[r²SCAN] rhombohedral NaScSe2 [R3m]: unit-cell volume (hexagonal axes) = 306.9 Å³, number of atoms in the cell = 12
[mBEEF] orthorhombic LaPd2Ti2 [Fmmm]: conventional cell volume = 410.9 Å³, number of formula units Z = 4
[GGA-PBEsol] monoclinic Ge3O8Sn [C2/m]: cell volume = 242.1 Å³, number of formula units Z = 2
[MS2] monoclinic LiN3 [C2/m]: unit cell volume (Z = 2) = 85.44 Å³, volume per atom = 10.68 Å³